Computed values

Boltzmann equation in r2SCAN run on CaAsP2 (P-1), temperature: 300 finished: mean relative phonon linewidth at room temperature (BTE, r2SCAN) = 1.63 %, coherence fraction κC/(κP + κC) at room temperature from r2SCAN BTE calculations = 3.15 %
Boltzmann equation in r2SCAN+rVV10 run on In2Se3 (Cc), temperature: 300 finished: mean relative phonon linewidth at room temperature (BTE, r2SCAN) = 8.78 %
Boltzmann equation in r2SCAN run on CeHfTaO6 (P312), temperature: 300 finished: mean relative phonon linewidth at room temperature (BTE, r2SCAN) = 2.12 %, coherence fraction κC/(κP + κC) at room temperature from r2SCAN BTE calculations = 4.73 %